Computed values

BaS$_{2}$ (C2/c, No. 15); MACE-MPA-0+D3(BJ) (machine-learned potential); unit-cell volume 352.8 Å³; number of formula units Z 4; volume per atom 29.40 Å³
TaNb$_{2}$Mn$_{3}$ (P4/mmm, No. 123); r²SCAN; unit-cell volume 85.08 Å³; number of atoms in the cell 6; volume per atom 14.18 Å³
SrNi$_{3}$O$_{6}$ (P-31m, No. 162); r2SCAN+rVV10; unit-cell volume 118.6 Å³; number of atoms in the cell 10; volume per atom 11.86 Å³
ordered Sn$_{0.5}$Ge$_{0.5}$O$_{2}$ (I4$_{1}$md, No. 109); rigid-ion Morse (force field); unit-cell volume 256.5 Å³; number of atoms in the cell 24
Ta$_{3}$V$_{3}$Si$_{2}$ (R32, No. 155); LDA; unit-cell volume (hexagonal axes, Z = 3) 341.3 Å³
ScTi$_{2}$N$_{3}$ (P-3m1, No. 164); r²SCAN; unit-cell volume (Z = 1) 60.12 Å³
Ba$_{3}$Fe$_{2}$O$_{6}$ (I4/mmm, No. 139); r2SCANh; unit-cell volume (22 atoms) 341.0 Å³
SnGe$_{3}$SSe$_{3}$ (R3m, No. 160); r²SCAN (remark: doubtful: it relaxed to a cell whose proportions differ from the given one's by over 8%); unit-cell volume (hexagonal axes) 580.0 Å³; number of formula units Z 3; volume per atom 24.17 Å³